With DFT (r2SCAN), we obtain for hexagonal CaAu₂ (P6/mmm, No. 191) an absorptive part of the interband relative permittivity at 0.5 eV of 11, an absorptive part of the interband relative permittivity at 0.75 eV of 2.8, an absorptive part of the interband relative permittivity at 1 eV of 1.4, an absorptive part of the interband relative permittivity at 1.25 eV of 4.0, an absorptive part of the interband relative permittivity at 1.5 eV of 14 and an absorptive part of the interband relative permittivity at 2 eV of 9.5.

With DFT (PBEsol), we obtain for tetragonal LaMgGa₂Al (I4̄m2, No. 119) an atomic volume of 20.9 A^3/atom.

With DFT (r2SCAN), we obtain for trigonal BaGa₂H₂ (P3̄m1, No. 164) an average on-site harmonic force constant for barium of 74 N/m, an average on-site harmonic force constant for gallium of 123 N/m and an average on-site harmonic force constant for hydrogen of 66 N/m.

With HSE06+SOC, we obtain for conduction electrons in rubidium-intercalated graphite (RbC₈) a S at carrier concentration 1e+18 cm⁻³ and T = 600 K of -11 uV/K, a S at carrier concentration 1e+19 cm⁻³ and T = 600 K of -11 uV/K and a S at carrier concentration 1e+20 cm⁻³ and T = 600 K of -10 uV/K.

Calculations on tetragonal ordered Cs₀.₅Rb₀.₅BaP (P4̄m2, No. 115) with DFT (PBEsol) (remark: doubtful) yield a one-third of the trace of the high-frequency dielectric tensor of 7.188 and a polarization-averaged long-wavelength refractive index of 2.681.

Calculations on a film of LiPd (101̄0) on PdCu₃ (100) with r2SCAN+rVV10 yield a minimum distance across the interface d_min of 2.39 Å.

With r2SCAN+U ΔSCF, scaled to measurement, we obtain for BaSrCaH4F2 (I4mm) an estimated lowest 4f→5d absorption energy of Ce³⁺ of 1.80 eV.

With DFT (r2SCAN), we obtain for a neutral H interstitial in trigonal Al₃BN₂P₂ (P3m1, No. 156) (32-atom cell) an electronic DOS in a window of about ±0.4 eV centered on the Fermi energy of 0.052 states/eV per atom.

Calculations on triclinic ordered SnS₁.₅Se₀.₅ (P1̄, No. 2) (-3.6% biaxial strain in the (001) plane, other dimensions held) with r2SCAN+D3(BJ) (remark: doubtful) yield a me* of 0.34 mₑ.

Calculations on a FeP₂ (101)/CaZrO₃ (010) junction with r2SCAN+rVV10 with HSE06 band edges yield a hole barrier from the film into the substrate of 2.69 eV and an electron barrier from the substrate into the film of -1.33 eV.

Calculations on a Ga atom occupying a Ti lattice site in titanium dioxide-II (Pbcn, No. 60) (in the growth that favours it most) with r2SCAN with HSE06 band edges yield a midgap formation energy of 0.45 eV.

Calculations on monoclinic Cu₂Si (C2/m, No. 12) with DFT (r2SCAN) yield a CIELAB lightness of 83, a redness (a*) of 0.00, a b* value of 2 and a CIE 1976 a,b chroma of 2.